Computed values

[PBE] Sr2ZnSn2OS6 (P-421m): a-axis lattice constant = 9.786 Å, c-axis length = 6.415 Å [measured: a = 9.664, c = 6.33 Å (tetragonal)]
[MACE-MPA-0 (machine-learned potential)] MnIrRhSn (Pmmm) (remark: not the ground state): E_form = -0.28 eV atom⁻¹
[r2SCAN+rVV10] Fddd SrN6(011) on F-43m InP(110): work per unit area to separate the interface into two free surfaces = 0.619 J/m^2, smallest cross-interface atomic separation = 2.35 Å, interfacial dipole = -0.446 eV
[r²SCAN] hexagonal Mn₆YGe₆ (P6/mmm), neutral V_Ge center, 2d site at (1/3, 2/3, 0.5), Ge-rich limit: unrelaxed formation energy E_f = 2.40 eV, change in total magnetic moment = 2.7 Bohr magnetons
[r2SCAN+rVV10] orthorhombic Ag₂EuSiSe₄ (I222): E_form = -0.84 eV atom⁻¹
[r²SCAN] Ba2Mg15Ag2 (R-3m): first-neighbor distance r(Ag–Ag) = 2.96 Å, first-neighbor distance r(Mg–Mg) = 2.99 Å, shortest Ba–Ag bond length = 3.69 Å
[r²SCAN] NbVB4 (P6/mmm): orbital-resolved DOS at E_F for Nb 4d (eV⁻¹ per Nb atom) = 0.57, orbital-resolved DOS at E_F for V 3d (eV⁻¹ per V atom) = 1.24, orbital-resolved DOS at E_F for B 2p (eV⁻¹ per B atom) = 0.086
[r2SCAN+rVV10] monoclinic C₅H₆N₄O (P2₁/c): avg. Bader vol. (C) = 8.4 Å³, avg. Bader vol. (H) = 4.2 Å³, avg. Bader vol. (O) = 14.3 Å³, avg. Bader vol. (N) = 14.7 Å³
[r²SCAN] orthorhombic Sn₃Nb₄Zr₄Ge (Amm2) (remark: doubtful: the cell and its end members may not have kept one structure): mixing energy relative to ZrNbSn and ZrNbGe in the I4/mmm structure = 21.20 meV per atom
[PBEsol] orthorhombic RhScGe(010) surface (Pnma), t_film = 6.2 Å: E_surf = 1.88 J/m^2
[r2SCAN+D3(BJ)] Bi3Se4 (R-3m), -3% biaxial strain in the (0001) plane: relative change in the (0001) interplanar spacing = 4.737 %
[r²SCAN] BaB12H12 (P31c) (remark: signs depend on the cell's orientation): NLO coefficient d33 = 4.21 pm/V, NLO coefficient d31 = -2.08 pm/V, NLO coefficient d11 = 0.08 pm/V